Computed values

At the r2SCAN and r2SCAN+rVV10 level, Sr2CaS3 [No. 71] shows an optical dielectric constant of 4.40, an ionic part of the relative permittivity of 6.38, a refractive index (RI) of 2.10, a birefringence of 0.002, a reflectance in the transparent region below the gap of 0.126 and a clamped-ion polarisability of 19.6 Å³ per formula unit.
At the DFT-HSE06 level, CuSnF5 [No. 15] shows an optical dielectric constant of 2.82, a refractive index (RI) of 1.68, a birefringence of 0.097, a reflectance in the transparent region below the gap of 0.064 and a clamped-ion polarisability of 9.32 Å³ per formula unit.